Simulation summary

K3WO(SH)S3 (Pmn2_1) was studied in r2SCAN+rVV10, where its K 3p orbital occupancy per atom equals 6.0, its K 3p-band center vs. VBM (occupied states) equals -12.39 eV, its W 5d orbital occupancy per atom equals 4.1, its W 5d-band center vs. VBM (occupied states) equals -3.51 eV, its O 2p orbital occupancy per atom equals 4.7 and its O 2p-band center vs. VBM (occupied states) equals -3.58 eV.

Within r²SCAN, dysprosium hexacyanocobaltate (DyCo(CN)6) (P6_3/mmc) is found to have a N 2p orbital occupancy per atom of 3.6 and a N 2p-band center vs. VBM (occupied states) of -2.28 eV.

Within r²SCAN, Nb4SiSb2 (I4/mcm) is found to have a Sb 5p orbital occupancy per atom of 3.4 and a centre of gravity of the occupied Sb 5p states with respect to the Fermi energy of -3.63 eV.

HfMoSn4 (I4/mcm) was studied in r²SCAN, where its Hf 5d orbital occupancy per atom equals 2.9, its centre of gravity of the occupied Hf 5d states with respect to the Fermi energy equals -2.51 eV, its Mo 4d orbital occupancy per atom equals 5.5, its centre of gravity of the occupied Mo 4d states with respect to the Fermi energy equals -1.98 eV, its Sn 5s orbital occupancy per atom equals 1.4 and its centre of gravity of the occupied Sn 5s states with respect to the Fermi energy equals -7.30 eV.

Co10GeB3 (Fm-3m) was studied in r²SCAN, where its Co 3d orbital occupancy per atom equals 7.8, its centre of gravity of the occupied Co 3d states with respect to the Fermi energy equals -2.56 eV, its Ge 4s orbital occupancy per atom equals 1.4, its centre of gravity of the occupied Ge 4s states with respect to the Fermi energy equals -9.81 eV, its Ge 4p orbital occupancy per atom equals 3.1 and its centre of gravity of the occupied Ge 4p states with respect to the Fermi energy equals -4.67 eV.

Sc2MgSn2 (P4/mbm) was studied in r²SCAN, where its Sc 3d orbital occupancy per atom equals 2.0, its centre of gravity of the occupied Sc 3d states with respect to the Fermi energy equals -1.60 eV, its Sn 5s orbital occupancy per atom equals 1.5, its centre of gravity of the occupied Sn 5s states with respect to the Fermi energy equals -7.98 eV, its Sn 5p orbital occupancy per atom equals 3.4 and its centre of gravity of the occupied Sn 5p states with respect to the Fermi energy equals -2.82 eV.

Ag15In4Ga (P4/mmm) was studied in r²SCAN, where its Ga 4s orbital occupancy per atom equals 1.5, its centre of gravity of the occupied Ga 4s states with respect to the Fermi energy equals -6.33 eV, its Ga 4p orbital occupancy per atom equals 2.5 and its centre of gravity of the occupied Ga 4p states with respect to the Fermi energy equals -3.31 eV.

Within r²SCAN, Zr2VZn (P4/mmm) is found to have a Zr 4d orbital occupancy per atom of 3.3, a centre of gravity of the occupied Zr 4d states with respect to the Fermi energy of -1.76 eV, a V 3d orbital occupancy per atom of 3.8, a centre of gravity of the occupied V 3d states with respect to the Fermi energy of -1.82 eV, a Zn 3d orbital occupancy per atom of 9.9 and a centre of gravity of the occupied Zn 3d states with respect to the Fermi energy of -7.22 eV.

Within r²SCAN, NpFe2Ge2 (C2/m) is found to have a Ge 4s orbital occupancy per atom of 1.3, a centre of gravity of the occupied Ge 4s states with respect to the Fermi energy of -9.24 eV, a Ge 4p orbital occupancy per atom of 3.0 and a centre of gravity of the occupied Ge 4p states with respect to the Fermi energy of -3.30 eV.

Within r²SCAN, IrPd2Sn4 (R-3m) is found to have an Ir 5d orbital occupancy per atom of 8.2, a centre of gravity of the occupied Ir 5d states with respect to the Fermi energy of -2.57 eV, a Pd 4d orbital occupancy per atom of 9.3, a centre of gravity of the occupied Pd 4d states with respect to the Fermi energy of -3.63 eV, a Sn 5s orbital occupancy per atom of 1.5 and a centre of gravity of the occupied Sn 5s states with respect to the Fermi energy of -7.42 eV.

Within r2SCAN+U, AgCuPd2F8 (C2/m) is found to have a F 2p orbital occupancy per atom of 5.6 and a centre of gravity of the occupied F 2p states with respect to the Fermi energy of -4.77 eV.

Within r²SCAN, GdCl3 (P63/m) is found to have a Gd 5d orbital occupancy per atom of 1.6, a Gd 4f orbital occupancy per atom of 7.1, a Gd 4f-band center vs. VBM (occupied states) of -3.70 eV, a Cl 3p orbital occupancy per atom of 5.4 and a Cl 3p-band center vs. VBM (occupied states) of -1.63 eV.